r2SCAN+rVV10 predicts that orthorhombic GaOF (space group No. 59) has a CB effective mass m<sub>n</sub>* within the layers of 0.36 m_e, an electron density-of-states effective mass of 0.38 m_e, an effective density of states for electrons at T = 300 K of 5.9e+18 per cm³, an E<sub>CB2</sub> − E<sub>CB1</sub> of 2.86 eV, a hole mass of 1.6 m_e and an intralayer hole effective mass of 1.1 m_e.

r2SCAN+U+rVV10 shifted to the HSE06 gap predicts that TlMgVCl6 (space group C2/c) has a refractive index at 589 nm in a direction 24° from the a axis of 1.85, a refractive index for 589 nm light polarised parallel to the b-axis of 1.87 and a principal index of refraction at λ = 589 nm with vibration direction 25° from c of 1.90.

HSE06 predicts that trirutile-type MgTa<sub>2</sub>O<sub>6</sub> has a magnetization M of 0.0 μB/atom.

HSE06 gives tetragonal TiPt<sub>6</sub>Pd (space group No. 123) a min. optical phonon freq. at Γ (imag. as negative) of 87.14 cm^-1.

r2SCAN predicts that orthorhombic MgNiSb (space group No. 62) has an intensity reflection coefficient at 450 nm of 44 %, an intensity reflection coefficient at 550 nm of 45 %, an intensity reflection coefficient at 633 nm of 37 % and an intensity reflection coefficient at 650 nm of 37 %.

r2SCAN gives monoclinic Zr<sub>3</sub>AgGa<sub>3</sub> (space group No. 12) an elastic stiffness constant C<sub>11</sub> of 210 GPa, an elastic stiffness constant C<sub>12</sub> of 95.1 GPa, an elastic stiffness constant C<sub>13</sub> of 70.2 GPa, an elastic stiffness constant C<sub>22</sub> of 178 GPa, an elastic stiffness constant C<sub>23</sub> of 93.4 GPa and an elastic stiffness constant C<sub>33</sub> of 201 GPa.

r2SCAN with HSE06 band edges predicts that a hydrogen monovacancy in laurionite-type Pb(OH)I (host decomposition products as atomic reservoirs) (remark: further charges may be stable) has a formation energy at the VBM for charge state -1 of 2.23 eV.

r2SCAN+rVV10 predicts that AlInAs<sub>2</sub>(112) [zincblende (110)] with a PrH<sub>2</sub>(111) overlayer (remark: this method failed a lab check: work of separation) has a work of separation W<sub>sep</sub> of 1.34 J/m².